First-principles data

HSE06 predicts that AuSrTbTe3 (space group Cmcm, orthorhombic) (remark: 4f levels left out) has a theoretical Eg of 1.19 eV.